Calculated properties

Ti6O2N (P-31m); DFT-r2SCAN; computed band gap E_g: 0.00 eV
Li3H2F (Immm); PET-MAD-S 1.6 (machine-learned potential); frequency of the lowest Γ-point optical mode (negative values denote imaginary frequencies): 276.6 cm^-1
dicalcium germanate (Fddd); DFT-r2SCAN; √⟨u_a²⟩ of Ca at 298 K: 0.082 Å; square root of the b-axis mean-square displacement of Ca at 298 K: 0.087 Å; square root of the c-axis mean-square displacement (MSD) of Ca at 298 K: 0.079 Å; √⟨u_a²⟩ of Ge at 298 K: 0.068 Å; square root of the b-axis mean-square displacement of Ge at 298 K: 0.071 Å; square root of the c-axis mean-square displacement (MSD) of Ge at 298 K: 0.072 Å
Zr8CO3 (C2/m), (110)-oriented surface; DFT-PBEsol; surface energy: 1.68 J/m2
Cu2B2Se3S (C2); DFT-r2SCAN (remark: signs depend on the cell's orientation); d14 coefficient: -2.8 pC/N; d16 coefficient: 1.2 pC/N; d21 coefficient: -0.1 pC/N; d22 coefficient: 0.2 pC/N; d23 coefficient: 0.3 pC/N; d25 coefficient: -1.2 pC/N
Cu3ScO3 (Pnna); r²SCAN+rVV10; computed band gap E_g: 1.39 eV
ordered BaMg0.5Zn0.5 (P4/mmm); DFT-r2SCAN; bare conduction-electron plasma energy E_p: 3.83 eV; unscreened plasma energy (minimum over polarisation directions): 3.23 eV; energy of the lowest plasmon mode: 7.91 eV; localised surface plasmon Q factor (−ε_1/ε_2) for 633 nm light: 0.05; solar-weighted absorptance of an optically thick sample: 39 %; luminous transmittance of a 10 nm thick film: 33 %
Y2Co(SO4)2(TeO3)2 (P-1); r²SCAN+U; single-crystal elastic constant C45: -12.9 GPa; single-crystal elastic constant C46: 2.0 GPa; single-crystal elastic constant C56: 0.6 GPa
GeP2S6 (R3), holes; r²SCAN+SOC (remark: The undoped crystal's own electrons and holes change the coefficient by 10 μV/K or more up to 10¹⁸ per cm³ at 900 K, and the second set's often at heavier doping and lower temperature too. Those values hang on the gap, and on giving electrons and holes the same relaxation time. r2SCAN usually makes a gap too narrow. HSE06 gives these bands a gap of 1.79 eV); (S²σ/τ)_max at T = 300 K: 32 ×10¹⁰ W/(m K² s); (S²σ/τ)_max at T = 600 K: 51 ×10¹⁰ W/(m K² s); (S²σ/τ)_max at T = 900 K: 56 ×10¹⁰ W/(m K² s)
Pb6STe2Se3 (C2/m); DFT-r2SCAN; Pb6STe5–Pb6SSe5 mixing energy (C2/m endmembers as reference): 3.771 meV/atom
NdNi2Ge2 (I4/mmm); DFT-r2SCAN; number of electrons in occupied 4p states per Ge atom: 3.0; DOS-weighted average of E − E_F over occupied Ge 4p states: -3.32 eV
Pb2CdS2Se (Immm); DFT (LDA) (remark: doubtful: it includes the strain energy of another functional's geometry); ΔE relative to the Imm2 configuration: 2.131 meV/atom
K2CuNbS4 (Fddd), at 300 K; r²SCAN+rVV10; a-axis lattice thermal conductivity of a single 100 nm grain: 1.5 W/m·K; b-axis κ_ph within one 100 nm crystallite: 0.50 W/m·K; intragranular κ_lat along the c axis (grain size 100 nm): 0.40 W/m·K
La3SnO2 (I4/mmm), P(O) defect, site fraction 1/10; DFT-r2SCAN; N(E) within ~0.4 eV of E_F: 0.359 states/eV per atom
Pd3InAl (P21/m); DFT-r2SCAN; bare conduction-electron plasma energy E_p: 5.37 eV; unscreened plasma energy (minimum over polarisation directions): 4.64 eV; localised surface plasmon Q factor (−ε_1/ε_2) for 633 nm light: 0.59; solar-weighted absorptance of an optically thick sample: 33 %; luminous transmittance of a 10 nm thick film: 34 %; hyperbolic bandwidth: 0.00 eV
TaRuCo (P63/mmc); DFT-r2SCAN; lattice parameter along the a axis: 4.228 Å; lattice parameter c: 5.289 Å; crystal density: 13.83 g/cc; average distance from each atom to its closest neighbor: 2.509 Å
C12H38B4N2O6 (P-1); r²SCAN+rVV10; number of electrons in occupied 2p states per C atom: 2.8; occupied C 2p band centre relative to the VBM: -5.06 eV; number of electrons in occupied 1s states per H atom: 0.8; occupied H 1s band centre relative to the VBM: -4.40 eV; number of electrons in occupied 2p states per B atom: 2.2; occupied B 2p band centre relative to the VBM: -2.63 eV
BiInO3 (Pna21), interstitial O; r²SCAN with HSE06 band edges; free-to-bound emission linewidth at 300 K (electron capture in charge state +4): 0.52 eV
ScPd3(100) on top of NaErS2(10-14); r²SCAN+rVV10 with HSE06 band edges (remark: this method failed a lab check: a barrier's change between two metals on one substrate; 4f levels left out); n-type Schottky barrier: 0.788 eV; p-type Schottky barrier: 2.35 eV
ordered In0.5Al0.5Sb (P-4m2), Sn(In) defect; r²SCAN+rVV10 with HSE06 band edges (remark: further charges may be stable); unpaired-spin count for q = +1: 0.00; unpaired-spin count for q = 0: 1
NdMnPO (P4/nmm); DFT-r2SCAN; m*_DOS (electrons): 9.7 m₀; conduction band effective density of states N_c at 300 K: 7.5e+20 cm⁻³; energy of the next same-spin conduction band above the lowest conduction band: 0.00 eV; hole mass: 1.1 m₀; valence band DOS mass: 3.0 m₀; effective valence band density of states (300 K): 1.3e+20 cm⁻³
dilithium naphthalenedicarboxylate (P21/c); r²SCAN+rVV10; electric field gradient V_zz at Li: 0.12 ×10²¹ V/m²; η_Q(Li): 0.79; Li quadrupolar coupling magnitude: 0.116 MHz; highest pure quadrupole resonance frequency of lithium: 0.064 MHz
KAgHfF6 (P312); DFT-HSE06; electron effective mass m*: 0.70 m₀
Sr2Pt2Al3 (C2/m), (001)-oriented surface, slab thickness = 12.9 Å; DFT-PBEsol (remark: doubtful); N(E) within ~0.2 eV of E_F: 0.419 states/eV per atom